Zn12Li in I4/mmm, no. 139 / DFT-r2SCAN / ρ: 6.75 g/cc / ΔE vs. competing phases: 36 meV per atom / atomisation energy per atom: 1.51 eV/atom / total density of states (TDOS) at E_F: 0.34 per eV per atom
Na2PdP2 in P21/c / r²SCAN+rVV10 / ρ: 4.04 g/cc / ΔE vs. competing phases: -48 meV per atom / atomisation energy per atom: 3.34 eV/atom
SiHF3 in R3m / r²SCAN+D4 / ρ: 1.97 g/cc / ΔE vs. competing phases: -5 meV per atom
trisodium orthovanadate (Na3VO4) in Pmn2_1, no. 31 / r²SCAN+rVV10 / ρ: 2.64 g/cc / atomisation energy per atom: 4.82 eV/atom [observed: Na3VO4 (cubic): density = 2.722 g/cm³]
NiAs-type beryllium telluride in P6_3/mmc, no. 194 / r²SCAN+rVV10 / ρ: 5.91 g/cc / ΔE vs. competing phases: 541 meV per atom / atomisation energy per atom: 3.12 eV/atom / total density of states (TDOS) at E_F: 0.12 per eV per atom [observed: BeTe (F-43m): cohesive energy = 661 kJ/mol (heats of formation); BeTe (zincblende, F-43m): density = 5.09 g/cm³ (calculated (X-ray) density)]
CdCu2Gd2 in P4/mbm, no. 127 / DFT-r2SCAN / ρ: 8.56 g/cc / ΔE vs. competing phases: 10 meV per atom / atomisation energy per atom: 3.64 eV/atom / total density of states (TDOS) at E_F: 0.73 per eV per atom
Li6Sb in Immm / DFT-PBE / ρ: 1.93 g/cc / ΔE vs. competing phases: 109 meV per atom / atomisation energy per atom: 2.02 eV/atom / total density of states (TDOS) at E_F: 0.24 per eV per atom
PbIn2S4 in Pnma / r²SCAN+rVV10 / ρ: 6.04 g/cc / ΔE vs. competing phases: -7 meV per atom / atomisation energy per atom: 3.73 eV/atom [observed: PbIn2S4 (monoclinic): density = 5.5 g/cm³]
Ni2CeSb2 in P4/nmm, no. 129 / DFT-r2SCAN / ρ: 8.37 g/cc / ΔE vs. competing phases: 0 meV per atom / atomisation energy per atom: 4.37 eV/atom / total density of states (TDOS) at E_F: 0.49 per eV per atom
MgAl2Te4 in R-3m / r²SCAN+rVV10 / ρ: 4.53 g/cc / ΔE vs. competing phases: 31 meV per atom / atomisation energy per atom: 3.42 eV/atom
Cs3RbH4 in Pm-3m / DFT-PBEsol / ρ: 3.408 g/cc / average nearest-neighbor distance: 3.098 angstrom / cell length a: 6.196 angstrom / mean bond length at the Cs site for 6-fold coordination: 3.098 angstrom / mean bond length at the Rb site for 6-fold coordination: 3.098 angstrom
Ir2BaP2 in I4/mmm, no. 139 / DFT-r2SCAN / ρ: 9.70 g/cc / atomisation energy per atom: 5.59 eV/atom / total density of states (TDOS) at E_F: 0.49 per eV per atom
ThLa2O5 in R-3m, no. 166 / DFT-r2SCAN / ρ: 7.76 g/cc / ΔE vs. competing phases: 4 meV per atom / atomisation energy per atom: 7.37 eV/atom
SnMgTl2Te4 in I-42m, no. 121 / r²SCAN+rVV10 / ρ: 6.76 g/cc / atomisation energy per atom: 3.01 eV/atom
Nb2KSe4 in Pnnm, no. 58 / r²SCAN+rVV10 / ρ: 5.07 g/cc / atomisation energy per atom: 4.79 eV/atom / total density of states (TDOS) at E_F: 0.50 per eV per atom
TaNaCs2Te4 in I-42m, no. 121 / r²SCAN+rVV10 / ρ: 5.00 g/cc / atomisation energy per atom: 3.53 eV/atom
CdInAsS in R3m / DFT-r2SCAN / ρ: 5.13 g/cc / ΔE vs. competing phases: 21 meV per atom
Ti5CN7He in P4/mmm, no. 123, spin-unpolarized / DFT-r2SCAN / ρ: 4.37 g/cc / atomisation energy per atom: 5.89 eV/atom / total density of states (TDOS) at E_F: 0.208 per eV per atom
Tl2YLu in Fm-3m, no. 225 / DFT-r2SCAN / ρ: 10.63 g/cc / atomisation energy per atom: 3.54 eV/atom / total density of states (TDOS) at E_F: 0.687 per eV per atom
cubic perovskite potassium trifluoromanganate in Pm-3m, no. 221 / DFT-r2SCAN / ρ: 3.42 g/cc / ΔE vs. competing phases: -30 meV per atom / atomisation energy per atom: 4.34 eV/atom [observed: density = 3.42 g/cm³ (perovskite)]
zirconium trihydride (ZrH3) in P6_3/mmc, no. 194 / DFT-r2SCAN / ρ: 5.54 g/cc / ΔE vs. competing phases: 246 meV per atom / atomisation energy per atom: 3.40 eV/atom / total density of states (TDOS) at E_F: 0.29 per eV per atom
inverse perovskite potassium auride oxide / DFT-PBE / ρ: 3.65 g/cc / ΔE vs. competing phases: -24 meV per atom / atomisation energy per atom: 2.51 eV/atom
barium metatantalate (BaTa2O6) in Cmcm, no. 63 / DFT-r2SCAN / ρ: 7.47 g/cc / ΔE vs. competing phases: 26 meV per atom / atomisation energy per atom: 7.15 eV/atom [observed: BaTa2O6 (hexagonal, P6/mmm): density = 7.65 g/cm³ (experimental density)]
CdBiO2I in C2/m, no. 12 / r²SCAN+rVV10 / ρ: 7.63 g/cc / atomisation energy per atom: 3.37 eV/atom
rock-salt barium monotelluride / r²SCAN+rVV10 / ρ: 5.10 g/cc / atomisation energy per atom: 4.48 eV/atom [observed: density = 5.13 g/cm³ (298 K), cohesive energy = 707 kJ/mol (heats of formation)]
CZGeS (Cu2ZnGeS4) in Pc, no. 7 / r²SCAN+rVV10 / ρ: 4.46 g/cc / ΔE vs. competing phases: -3 meV per atom / atomisation energy per atom: 3.85 eV/atom [observed: Cu2ZnGeS4 (tetragonal): density = 4.3561 g/cm³ (from lattice parameters, X-ray)]
Mn3Na2S4 in Cm, no. 8 / r²SCAN+rVV10 / ρ: 2.96 g/cc / atomisation energy per atom: 3.92 eV/atom
AsCl2F in P212121 / r²SCAN+rVV10 / ρ: 2.92 g/cc / ΔE vs. competing phases: 24 meV per atom / atomisation energy per atom: 2.99 eV/atom
Ba9Cr8Si4O30 in R32 / r²SCAN+U / ρ: 4.70 g/cc
Al2RuFe in I4/mmm, no. 139 / DFT-r2SCAN / ρ: 6.83 g/cc / ΔE vs. competing phases: 105 meV per atom / atomisation energy per atom: 5.01 eV/atom / total density of states (TDOS) at E_F: 0.53 per eV per atom
niobium(III) nitride (NbN) in R-3m, no. 166 / DFT-PBE / ρ: 8.16 g/cc / ΔE vs. competing phases: 125 meV per atom / atomisation energy per atom: 7.16 eV/atom / total density of states (TDOS) at E_F: 0.46 per eV per atom [observed: NbN (cubic, Fm-3m): density = 8310 kg/m³; NbN (phase not stated): cohesive energy = 347 kcal/mol, or 7.52 eV per atom]
RhAsO4 in Cmcm / DFT-r2SCAN / ρ: 5.87 g/cc / ΔE vs. competing phases: 26 meV per atom / atomisation energy per atom: 4.37 eV/atom